Calculated properties

Formula, Symmetry, Theory, Result
Sr₃CaS₄ (strontium calcium sulfide), "R-3m, No. 166", r2SCAN+rVV10, conventional cell volume (hexagonal axes) 626.4 Å³; number of atoms in the cell 24
Y₂SiTe, "P4/mmm, No. 123", TM, conventional cell volume (4 atoms) 105.7 Å³